formula  symmetry  case  functional  remark  result
glassy Ge22Sb22Te32Se24  -  -  r²SCAN+rVV10  a learned potential made the glass  density ρ 5.30 g/cm^3
monoclinic GaAs5 (gallium arsenide)  Cc  at a pressure of 6 GPa  rev-vdW-DF2  -  density ρ 6.341 g/cm^3; average nearest-neighbor distance 2.495 Å; distance from gallium to the closest atom in its first coordination shell 2.555 Å; d_max from Ga to its first coordination shell 2.628 Å; relative volume change -18.00 %
trigonal RbCrVCl6 (rubidium chromium vanadium chloride)  P-31m  -  r2SCAN  -  density ρ 2.613 g/cm^3; average nearest-neighbor distance 2.515 Å; unit-cell parameter a 6.294 Å; c 14.86 Å
CaFe4Al8  I4/mmm  -  r2SCAN  -  density ρ 4.14 g/cm^3; E_hull (compound itself excluded from the hull) -25 meV per atom; atomisation energy per atom 4.11 eV atom⁻¹; electronic density of states at the Fermi level N(E_F) 0.46 per eV per atom
Li2TiN2  P-3m1  -  r2SCAN  -  density ρ 3.41 g/cm^3; E_hull (compound itself excluded from the hull) 23 meV per atom; atomisation energy per atom 4.71 eV atom⁻¹
tetragonal Mg2ZrO4 (magnesium zirconium oxide)  P4_122  -  r²SCAN+U  -  density ρ 4.05 g/cm^3
amorphous Co50Fe40B10  -  -  r2SCAN  a learned potential made the glass  density ρ 8.107 g/cm^3; average CN 12.5; bond length averaged over all bonds 2.498 Å; formation energy per atom 0.0457 eV atom⁻¹
Ca2CuZn2N3  C2/c  no spin  r2SCAN  -  density ρ 4.52 g/cm^3; atomisation energy per atom 3.68 eV atom⁻¹
glassy Si0.42La0.35Al0.23O1.374N0.224  -  -  a learned potential  -  density ρ 4.156 g/cm^3; number density 70.898 atoms/nm³; average cation coordination 5.146
orthorhombic Hf2GeN4  Pnma  -  r2SCAN  -  density ρ 10.52 g/cm^3; E_hull (compound itself excluded from the hull) 228 meV per atom; atomisation energy per atom 6.18 eV atom⁻¹
hexagonal Au-Ag-Sn compound Au3Ag3Sn2  P-6m2  -  r2SCAN  -  density ρ 12.61 g/cm^3; average nearest-neighbor distance 2.945 Å; unit-cell parameter a 6.065 Å; c 4.761 Å; avg. NN distance at the Au site (12 neighbors) 2.992 Å
monoclinic Mo3N4 (molybdenum nitride)  P2_1/c  -  r2SCAN  -  density ρ 7.52 g/cm^3; atomisation energy per atom 5.64 eV atom⁻¹; electronic density of states at the Fermi level N(E_F) 0.06 per eV per atom
hexagonal ScZr2N3 (scandium zirconium nitride)  P6_3mc  -  r2SCAN  -  density ρ 6.30 g/cm^3; E_hull (compound itself excluded from the hull) 5 meV per atom; atomisation energy per atom 7.00 eV atom⁻¹; electronic density of states at the Fermi level N(E_F) 0.13 per eV per atom
glassy Al0.49Si0.19La0.18Hf0.14O1.15N0.343  -  -  r²SCAN+rVV10  a learned potential made the glass  density ρ 4.840 g/cm^3; elastic modulus 122.066 GPa; average cation CN 5.054; bond length averaged over all bonds 2.042 Å; formation energy per atom -2.873 eV atom⁻¹
tetragonal Ti5N4 (titanium nitride)  I4/m  NSP calculation  r2SCAN  -  density ρ 5.19 g/cm^3; atomisation energy per atom 6.54 eV atom⁻¹; electronic density of states at the Fermi level N(E_F) 0.591 per eV per atom
tetragonal ScAsTe  P4/nmm  -  r²SCAN+rVV10  -  density ρ 6.22 g/cm^3; E_hull (compound itself excluded from the hull) 40 meV per atom; atomisation energy per atom 4.38 eV atom⁻¹; electronic density of states at the Fermi level N(E_F) 0.31 per eV per atom